| formula | space group | method | result |
|---|---|---|---|
| Ti2W2S7Se | P3m1 | HSE06+D3(BJ) | volume of the unit cell 211.7 Å³; number of atoms in the cell 12 |
| NpPa2AcO8 | I-4m2 | r²SCAN | conventional cell volume (Z = 2) 340.3 Å³ |
| MoNbAlO7 | P21 | r²SCAN+rVV10 | unit cell volume 457.6 Å³; number of atoms in the cell 40 |
| ZnCuAgF6 | R-3 | r²SCAN | cell volume V (hexagonal axes) 688.5 Å³; number of formula units Z 6; volume per atom 12.75 Å³ |